First-principles data

Crystal & Symmetry & Theory & Calculated electronic band gap [eV] & measured \\
\hline
defect chalcopyrite ZnGa2Se4 & I-4, tetragonal & r2SCANh & 2.63 & band gap = 2.2 eV (defect chalcopyrite, 298 K, approximate) \\